Q: What does r2SCAN meta-GGA give for BaCuAuP in P4/nmm?
A: The reflectance (450 nm) is 33 %, the reflectance (550 nm) is 30 %, the reflectance (633 nm) is 41 % and the reflectance (650 nm) is 42 %.

Q: What does r2SCAN meta-GGA give for orthorhombic CoYbGe2 in Cmcm?
A: The reflectance (450 nm) is 37 %, the reflectance (550 nm) is 39 %, the reflectance (633 nm) is 47 % and the reflectance (650 nm) is 49 %.

Task: estimate the r2SCAN meta-GGA result for Y3Pt2Ga4 in C2/m.
Answer: reflectance (450 nm) 48 %, reflectance (550 nm) 53 %, reflectance (633 nm) 58 % and reflectance (650 nm) 58 %

Task: estimate the r2SCAN meta-GGA result for tetragonal Zn4Pt in I4/m.
Answer: reflectance (450 nm) 60 %, reflectance (550 nm) 64 %, reflectance (633 nm) 69 % and reflectance (650 nm) 70 %

Q: What does r2SCAN meta-GGA give for tetragonal AlZn2AuBa in I4mm?
A: The reflectance (450 nm) is 64 %, the reflectance (550 nm) is 68 %, the reflectance (633 nm) is 72 % and the reflectance (650 nm) is 71 %.

Task: estimate the r2SCAN meta-GGA result for LaCuZn in P-6m2.
Answer: reflectance (450 nm) 47 %, reflectance (550 nm) 66 %, reflectance (633 nm) 72 % and reflectance (650 nm) 74 %

Task: estimate the r2SCAN meta-GGA result for tetragonal MoSc4Si3 in I4/mcm.
Answer: reflectance (450 nm) 46 %, reflectance (550 nm) 46 %, reflectance (633 nm) 47 % and reflectance (650 nm) 47 %

Task: estimate the r2SCAN meta-GGA result for tetragonal Ga4Cu3Y in P4/mmm.
Answer: reflectance (450 nm) 60 %, reflectance (550 nm) 56 %, reflectance (633 nm) 59 % and reflectance (650 nm) 60 %

Q: What does r2SCAN meta-GGA give for monoclinic ZnAgPd6 in C2/m?
A: The reflectance (450 nm) is 57 %, the reflectance (550 nm) is 63 %, the reflectance (633 nm) is 65 % and the reflectance (650 nm) is 65 %.

Task: estimate the r2SCAN meta-GGA result for tetragonal PtRh2Hf in P4/mmm.
Answer: reflectance (450 nm) 58 %, reflectance (550 nm) 42 %, reflectance (633 nm) 48 % and reflectance (650 nm) 50 %

Task: estimate the r2SCAN meta-GGA result for tetragonal SnPd4Ca2Si3 in P-4m2.
Answer: reflectance (450 nm) 54 %, reflectance (550 nm) 68 %, reflectance (633 nm) 70 % and reflectance (650 nm) 71 %

Task: estimate the r2SCAN meta-GGA result for cubic InPt4Sm in F-43m.
Answer: reflectance (450 nm) 59 %, reflectance (550 nm) 60 %, reflectance (633 nm) 56 % and reflectance (650 nm) 55 %